{"compound": "TaNi9Sb2", "space_group": "P4/mmm, tetragonal", "method": "DFT (r2SCAN)", "E_above_hull [meV atom⁻¹]": 30, "cohesive energy (E_coh) [eV/atom]": 4.75, "total density of states (TDOS) at EF [per eV per atom]": 0.46, "γ_band [mJ/(mol K²)]": 13.0, "theoretical density [g cm⁻³]": 10.61, "heat of formation with spin-orbit effects included [eV/atom]": -0.168}
{"compound": "Nb2WAl", "space_group": "Fm-3m, cubic", "method": "PBEsol+DMFT", "Sommerfeld parameter γ [mJ/(mol K²)]": 13.464}
{"compound": "CuSn with Fe on 5 of 10 Cu sites", "method": "DFT (r2SCAN)", "remark": "it fails the test of stability", "relative formation volume ΔVf/V_elements [%]": -4.53, "formation enthalpy [eV/atom]": 0.0546, "E_hull (compound itself excluded from the hull) [eV/atom]": 0.081}
{"compound": "Ru3Co2Cu", "space_group": "Amm2, orthorhombic", "system": "(010) face, d_slab = 3.9 Å", "method": "PBEsol+DMFT", "Sommerfeld parameter γ [mJ/(mol K²)]": 51.702}
{"compound": "RhGeTe3", "space_group": "R-3, rhombohedral", "method": "r²SCAN+rVV10", "CV at 50 K [J/(mol K)]": 46.0, "CV at 100 K [J/(mol K)]": 87.5, "CV at 200 K [J/(mol K)]": 112.5, "CV at 298 K [J/(mol K)]": 119.0, "CV at 600 K [J/(mol K)]": 123.5, "CV at 1000 K [J/(mol K)]": 124.0}
{"compound": "Er2Au", "space_group": "Pnma, orthorhombic", "method": "DFT (r2SCAN)", "remark": "4f levels left out", "E_above_hull [meV atom⁻¹]": 0.0, "total density of states (TDOS) at EF [per eV per atom]": 0.79, "γ_band [mJ/(mol K²)]": 5.61, "theoretical density [g cm⁻³]": 11.73, "heat of formation with spin-orbit effects included [eV/atom]": -0.764}
{"compound": "Cs4CuP2", "space_group": "R-3m", "method": "r²SCAN+rVV10", "E_above_hull [meV atom⁻¹]": 54, "cohesive energy (E_coh) [eV/atom]": 2.43, "total density of states (TDOS) at EF [per eV per atom]": 0.87, "γ_band [mJ/(mol K²)]": 14.42, "theoretical density [g cm⁻³]": 3.84}
{"compound": "V3Mo3Au2", "space_group": "R32", "system": "on the lattice of V3Mo3Ni2", "method": "PBEsol+DMFT", "Sommerfeld parameter γ [mJ/(mol K²)]": 31.920}
{"compound": "SrCuSbOSe2", "space_group": "P21/m, monoclinic", "method": "DFT (r2SCAN)", "50 K vibrational entropy [J/(mol K)]": 33.0, "100 K vibrational entropy [J/(mol K)]": 90.0, "200 K vibrational entropy [J/(mol K)]": 171.6, "298 K vibrational entropy [J/(mol K)]": 225.6, "600 K vibrational entropy [J/(mol K)]": 325.8, "1000 K vibrational entropy [J/(mol K)]": 401.4}
{"compound": "TaAl", "space_group": "P63/mmc, hexagonal", "method": "PET-OMAD-S (machine-learned potential)", "lowest optical-branch frequency at the BZ center (negative for an imaginary mode) [1/cm]": 81.07, "average linear CTE at room temperature [×10⁻⁶ K⁻¹]": 7.461, "α⊥c(300 K) [×10⁻⁶ K⁻¹]": 6.198, "linear thermal expansion coefficient parallel to the c axis at room temperature [×10⁻⁶ K⁻¹]": 9.988, "Grüneisen constant γ at room temperature": 1.543, "heat capacity Cp at room temperature [J/(mol K)]": 46.22, "experimental value": "TaAl (phase not stated): linear thermal expansion coefficient = 11.43 10⁻⁶/K"}
{"compound": "V3W2Mo3", "space_group": "Immm, orthorhombic", "method": "DFT (r2SCAN)", "E_above_hull [meV atom⁻¹]": 7, "cohesive energy (E_coh) [eV/atom]": 5.97, "total density of states (TDOS) at EF [per eV per atom]": 0.51, "γ_band [mJ/(mol K²)]": 9.68, "theoretical density [g cm⁻³]": 11.38, "heat of formation with spin-orbit effects included [eV/atom]": -0.109}
{"compound": "ScFe2In", "space_group": "Fm-3m, cubic", "method": "PBEsol+DMFT", "Sommerfeld parameter γ [mJ/(mol K²)]": 62.20}
{"compound": "YbSiCl", "space_group": "P-3m1, trigonal", "method": "r²SCAN+rVV10", "E_above_hull [meV atom⁻¹]": 58, "cohesive energy (E_coh) [eV/atom]": 4.38, "total density of states (TDOS) at EF [per eV per atom]": 0.38, "γ_band [mJ/(mol K²)]": 2.70, "theoretical density [g cm⁻³]": 5.76, "heat of formation with spin-orbit effects included [eV/atom]": -1.586}
{"compound": "Ni3Te4", "space_group": "R-3m, rhombohedral", "method": "r²SCAN+rVV10", "E_above_hull [meV atom⁻¹]": 43, "cohesive energy (E_coh) [eV/atom]": 3.72, "total density of states (TDOS) at EF [per eV per atom]": 0.48, "γ_band [mJ/(mol K²)]": 7.91, "theoretical density [g cm⁻³]": 7.79, "heat of formation with spin-orbit effects included [eV/atom]": -0.184}
{"compound": "Ru4Al3Si", "space_group": "P4/mmm", "method": "DFT (r2SCAN)", "E_above_hull [meV atom⁻¹]": 13, "cohesive energy (E_coh) [eV/atom]": 5.82, "total density of states (TDOS) at EF [per eV per atom]": 0.62, "γ_band [mJ/(mol K²)]": 11.68, "theoretical density [g cm⁻³]": 8.20}
{"compound": "TiVMo2Se4Te4", "space_group": "P3m1, trigonal", "system": "(1,1) superlattice", "method": "PBEsol+DMFT", "Sommerfeld parameter γ [mJ/(mol K²)]": 22.09}